First-principles data

| Crystal | Space group | Theory | Result |
|---|---|---|---|
| Co3Fe | Pmmn, no. 59 | PBEsol+DMFT | Sommerfeld constant 47.64 mJ/(mol K²) |
| FePrGe3 | I4mm, no. 107 | DFT (r2SCAN) | formation energy relative to the convex hull 56 meV atom⁻¹; DOS at E_F 0.30 per eV per atom; Sommerfeld parameter γ from the bare DOS at E_F 3.55 mJ/(mol K²); theoretical density 7.29 g/cm3; net magnetic moment excluding 4f moments 1.06 μB per formula unit |
| Zn2SrAs2 | P-3m1, no. 164 | DFT (r2SCAN) | constant-volume heat capacity (Cv, 50 K) 45.5 J/(mol K); constant-volume heat capacity (Cv, 100 K) 90.0 J/(mol K); constant-volume heat capacity (Cv, 200 K) 114.0 J/(mol K); constant-volume heat capacity (Cv, 298 K) 119.5 J/(mol K); constant-volume heat capacity (Cv, 600 K) 123.5 J/(mol K); constant-volume heat capacity (Cv, 1000 K) 124.5 J/(mol K) |
| Ir4NiY2Ge3 | P-4m2, no. 115 | DFT (r2SCAN) | formation energy relative to the convex hull 44 meV atom⁻¹; cohesive energy (E_coh) 6.06 eV per atom; DOS at E_F 0.49 per eV per atom; Sommerfeld parameter γ from the bare DOS at E_F 11.5 mJ/(mol K²); theoretical density 11.74 g/cm3; E_form (SOC) -0.747 eV per atom |